## La2Ni2Zn (#15)
r2SCAN results
unscreened Drude plasma frequency ħω_p: 2.75 eV
lowest of the three principal unscreened plasma energies: 2.41 eV
lowest plasmon energy: 12.06 eV
−Re(ε)/Im(ε) at a wavelength of 633 nm: 0.13
α_s (opaque sample): 38 %
fraction of daylight transmitted by a 10-nm-thick film: 21 %